Computed values

CsCu2I3 (space group Cmcm, #63) by HSE06 => theoretical VBM–CBM gap 3.2 eV
Fe2CoB2 (space group P4/mbm) by r2SCAN => cell volume per atom 9 Å3/atom
Zn2P2Se6 (space group C2/m, #12) by r²SCAN+rVV10 => cell volume per atom 23 Å3/atom
ordered Sn0.5Si0.5O2 (space group R-3m, #166) by r²SCAN+rVV10 => theoretical VBM–CBM gap 3.5 eV